Simulation summary

At the r²SCAN+rVV10 level, Ti5VC3 (space group C2/m) shows a r2SCAN+rVV10 work of adhesion to MgO(001) of 1.31 J m⁻² and a ratio of work of adhesion to work of cohesion for the interface with MgO(001) (DFT, r2SCAN+rVV10) of 0.21.